{"compound": "Mg2Ti6Zn", "space_group": "Fmmm, orthorhombic", "method": "r2SCAN+rVV10", "net magnetisation [μB per formula unit]": 0.00}
{"compound": "Sn3O5Te", "space_group": "P21/m", "method": "r2SCAN+rVV10", "net magnetisation [μB per formula unit]": 0.00}
{"compound": "Co2Mg3", "space_group": "P-3m1, trigonal", "method": "r2SCAN meta-GGA", "remark": "another spin order may be lower", "net magnetisation [μB per formula unit]": 2.95}
{"compound": "Ta4C2As", "space_group": "P63/mmc, hexagonal", "method": "DFT (PBEsol)", "net magnetisation [μB per formula unit]": 0.00}
{"compound": "TlPa3O8", "space_group": "R-3m, rhombohedral", "method": "DFT (PBEsol)", "net magnetisation [μB per formula unit]": 0.00}
{"compound": "MgCoO2", "space_group": "Pmmm, orthorhombic", "method": "r2SCAN meta-GGA", "net magnetisation [μB per formula unit]": 0.00}
{"compound": "MgPdTe", "space_group": "P-43m, cubic", "method": "r2SCAN+rVV10", "net magnetisation [μB per formula unit]": 0.00}
{"compound": "rhombohedral BTO", "method": "r2SCAN meta-GGA", "net magnetisation [μB per formula unit]": 0.00}